Computed values

Crystal  Symmetry  System  Theory  Formation energy [eV]
trigonal BaSrPt  #156  neutral Sr monovacancy, 27-atom cell, from the pure elements  PET-OMAD-S (machine-learned potential)  2.36
tetragonal AgCu2GeTe4  #121  neutral Te monovacancy, Te-rich  r²SCAN+rVV10  1.92